{"formula": "Sc2Ir2GeSi", "sg": "Pmc21", "case": "element: Ge", "xc": "r2SCAN, harmonic, at constant volume", "constant-volume heat capacity at 298 K (r2SCAN, harmonic approximation) [J/(mol K)]": 136.2}
{"formula": "BCuHg2Se4", "sg": "I-4, tetragonal", "xc": "r2SCAN, harmonic, at constant volume", "constant-volume heat capacity at 298 K (r2SCAN, harmonic approximation) [J/(mol K)]": 183.2}
{"formula": "N4Si2W", "sg": "P-6m2, hexagonal", "xc": "r2SCAN+rVV10, harmonic, at constant volume", "constant-volume heat capacity at 298 K (r2SCAN, harmonic approximation) [J/(mol K)]": 97.3}
{"formula": "N3YZr2", "sg": "I4/mmm, tetragonal", "xc": "r2SCAN, harmonic, at constant volume", "constant-volume heat capacity at 298 K (r2SCAN, harmonic approximation) [J/(mol K)]": 121.2}
{"formula": "CN3Ti4", "sg": "Pm-3m, cubic", "case": "element: Ti", "xc": "r2SCAN, harmonic, at constant volume", "constant-volume heat capacity at 298 K (r2SCAN, harmonic approximation) [J/(mol K)]": 143.2}
{"formula": "AuCdGe11O42Tb11", "sg": "P-3m1, trigonal", "case": "element: Ge", "xc": "r2SCAN, harmonic, at constant volume", "constant-volume heat capacity at 298 K (r2SCAN, harmonic approximation) [J/(mol K)]": 1234}
{"formula": "Cr6O11", "sg": "P-1", "case": "element: O", "xc": "r2SCAN, harmonic, at constant volume", "constant-volume heat capacity at 298 K (r2SCAN, harmonic approximation) [J/(mol K)]": 304}
{"formula": "O2Si", "sg": "C2/m, monoclinic", "xc": "r2SCAN, harmonic, at constant volume", "constant-volume heat capacity at 298 K (r2SCAN, harmonic approximation) [J/(mol K)]": 41.1, "experimental value": "O2Si (low quartz (α), P3121): heat capacity = 44.39 J/(mol K) (298 K)"}
{"formula": "Mn2Co3Si", "sg": "P-3m1", "xc": "r2SCAN, harmonic, at constant volume", "constant-volume heat capacity at 298 K (r2SCAN, harmonic approximation) [J/(mol K)]": 131.4}
{"formula": "β-Al2O5Ti", "xc": "r2SCAN, harmonic, at constant volume", "constant-volume heat capacity at 298 K (r2SCAN, harmonic approximation) [J/(mol K)]": 134.4, "experimental value": "heat capacity = 136.4 J/(mol K) (298 K)"}
{"formula": "As4CdIn2Si", "sg": "I-42m, tetragonal", "xc": "r2SCAN, harmonic, at constant volume", "constant-volume heat capacity at 298 K (r2SCAN, harmonic approximation) [J/(mol K)]": 185.6}
{"formula": "N5Ti8", "sg": "R-3m, rhombohedral", "xc": "r2SCAN, harmonic, at constant volume", "constant-volume heat capacity at 298 K (r2SCAN, harmonic approximation) [J/(mol K)]": 244}
{"formula": "B2HfTaW", "sg": "P4_2/mnm, tetragonal", "xc": "r2SCAN, harmonic, at constant volume", "constant-volume heat capacity at 298 K (r2SCAN, harmonic approximation) [J/(mol K)]": 100.0}
{"formula": "CHf6", "sg": "P-31m, trigonal", "xc": "r2SCAN, harmonic, at constant volume", "constant-volume heat capacity at 298 K (r2SCAN, harmonic approximation) [J/(mol K)]": 160.3}
{"formula": "Al2O6Te", "sg": "Pnma, orthorhombic", "xc": "r2SCAN, harmonic, at constant volume", "constant-volume heat capacity at 298 K (r2SCAN, harmonic approximation) [J/(mol K)]": 146.7}
{"formula": "YTaGe", "sg": "P4/nmm", "xc": "r2SCAN, harmonic, at constant volume", "constant-volume heat capacity at 298 K (r2SCAN, harmonic approximation) [J/(mol K)]": 71.1}
{"formula": "Mg2C3", "sg": "C2/m", "xc": "r2SCAN, harmonic, at constant volume", "constant-volume heat capacity at 298 K (r2SCAN, harmonic approximation) [J/(mol K)]": 85.5}
{"formula": "BiNaSe2", "sg": "R-3m, rhombohedral", "xc": "r2SCAN+rVV10, harmonic, at constant volume", "constant-volume heat capacity at 298 K (r2SCAN, harmonic approximation) [J/(mol K)]": 97.2}
{"formula": "Rb2LiGaF6", "sg": "Fm-3m", "case": "element: Li", "xc": "r2SCAN, harmonic, at constant volume", "constant-volume heat capacity at 298 K (r2SCAN, harmonic approximation) [J/(mol K)]": 220}
{"formula": "BaO6PbSi2", "sg": "Cmcm, orthorhombic", "xc": "r2SCAN, harmonic, at constant volume", "constant-volume heat capacity at 298 K (r2SCAN, harmonic approximation) [J/(mol K)]": 177}
{"formula": "B4C3Ti5", "sg": "P-3m1, trigonal", "xc": "r2SCAN, harmonic, at constant volume", "constant-volume heat capacity at 298 K (r2SCAN, harmonic approximation) [J/(mol K)]": 188}
{"formula": "AlZr3", "sg": "I4/mmm, tetragonal", "xc": "r2SCAN, harmonic, at constant volume", "constant-volume heat capacity at 298 K (r2SCAN, harmonic approximation) [J/(mol K)]": 94.0}
{"formula": "foordite Nb2O6Sn", "case": "element: Sn", "xc": "r2SCAN, harmonic, at constant volume", "constant-volume heat capacity at 298 K (r2SCAN, harmonic approximation) [J/(mol K)]": 174.6}
{"formula": "Ni7PdSn8", "sg": "P-1", "xc": "r2SCAN, harmonic, at constant volume", "constant-volume heat capacity at 298 K (r2SCAN, harmonic approximation) [J/(mol K)]": 379}